| formula | symmetry | functional | result |
|---|---|---|---|
| Rb2K(TeO3)F | Cm | DFT-LDA | volume of the unit cell 313.0 Å³; number of formula units Z 2; volume per atom 19.56 Å³ |
| intermetallic HfPd | Cmcm | HSE06 hybrid DFT | volume of the unit cell (Z = 4) 148.3 Å³; volume per atom 18.54 Å³ |
| Zr2Ru3OsSi2 (zirconium ruthenium osmium silicide) | R3m | r2SCAN meta-GGA | volume of the unit cell (hexagonal axes) 355.4 Å³; number of formula units Z 3 |
| ZnIrF6 (zinc iridium fluoride) | R-3 | r2SCAN meta-GGA | volume of the unit cell (hexagonal axes, Z = 3) 298.4 Å³ |
| EuOs4Sb12 (europium osmium antimonide) | Im-3 | B3LYP | volume of the unit cell 852.0 Å³; number of atoms in the cell 34 |
| K2BaIrO5 | Immm | MACE-MPA-0 (machine-learned potential) | volume of the unit cell (Z = 2) 301.9 Å³ |
| α-Mg2C3 | - | PET-OMat-S (machine-learned potential) | volume of the unit cell 128.6 Å³; number of atoms in the cell 10; volume per atom 12.86 Å³ |
| Sr2CuF6 (strontium copper fluoride) | Cmce | r2SCAN meta-GGA | volume of the unit cell (Z = 4) 536.4 Å³ |